PtRu2Nb in P4/mmm; r²SCAN; minimum optical phonon frequency ω_min at the Γ point (imaginary modes negative) 125.6 cm⁻¹
In3GaSe2S2 in R3m, +3% uniaxial strain along [11-20], other dimensions held; PET-OMat-S+D3(BJ) (machine-learned potential); minimum optical phonon frequency ω_min at the Γ point (imaginary modes negative) 20.65 cm⁻¹
AuTa in P4/mmm; DFT-LDA; minimum optical phonon frequency ω_min at the Γ point (imaginary modes negative) 109.5 cm⁻¹
In4P2AsSb in P3m1, biaxial ε∥ = -3%, (0001) plane; r²SCAN; minimum optical phonon frequency ω_min at the Γ point (imaginary modes negative) 29.62 cm⁻¹